Calculated properties

- BaNpO4(OH)·H2O (P-1), electrons: HSE06 + SOC (remark: The electrons are so heavy that they may hop rather than move in bands, which the calculation assumes) highest power factor over relaxation time (300 K) 0.24 ×10¹⁰ W/(m K² s), highest power factor over relaxation time (600 K) 0.18 ×10¹⁰ W/(m K² s), highest power factor over relaxation time (900 K) 0.16 ×10¹⁰ W/(m K² s)